Simulation summary

## a-O-Zr (33.3 at.% Zr, balance O), lanthanum-for-zirconium substitution (La_Zr)
HSE results
remark: this method missed its lab check; a learned potential made the glass
site-to-site standard deviation of the vertical transition level (0 → -1) relative to the valence band maximum: 0.19 eV